First-principles data

crystal; space group; system; theory; phonon frequency below which 50% of the heat is carried [1/cm]; phonon frequency below which 90% of the heat is carried [1/cm]
GdPtSb; F-43m, No. 216; evaluated at temperature T = 300 K; r2SCAN meta-GGA; 47; 141
Bi2MgO6; P42/mnm; at 600 K; r2SCAN meta-GGA; 59; 166
BiMnWO6; Cc, No. 9; evaluated at temperature T = 300 K; r2SCAN+U; 48; 251
MgMn2O4; I41/amd, No. 141; evaluated at temperature T = 600 K; r2SCAN+U; 83; 304
Zn2MnTeO6; C2/c, No. 15; evaluated at temperature T = 600 K; r2SCAN+U; 51; 119
MgFe2SnO6; R3, No. 146; evaluated at temperature T = 600 K; r2SCAN+U; 75; 196
Zr2Pd2GaSb; I-42d; at 300 K; r2SCAN meta-GGA; 61; 130
La2SnS5; Pbam, No. 55; evaluated at temperature T = 600 K; r2SCAN meta-GGA; 60; 159
K2Li3FeO4; P21/c, No. 14; evaluated at temperature T = 300 K; r2SCAN+U; 57; 137
MnSn2(BO3)2; C2/m, No. 12; evaluated at temperature T = 600 K; r2SCAN+U+rVV10; 44; 179
Ca6Bi2AsP; P21/c, No. 14; evaluated at temperature T = 300 K; r2SCAN+rVV10; 33; 204
Ba4In6O13; Iba2, No. 45; evaluated at temperature T = 300 K; r2SCAN meta-GGA; 32; 304